Calculated properties

* Ag3AsSe3 (#161): r²SCAN largest electrons' part of the Pockels coefficient 2.12 pm/V
* AuScS2 (gold scandium sulfide) (#160): r²SCAN largest electrons' part of the Pockels coefficient 1.42 pm/V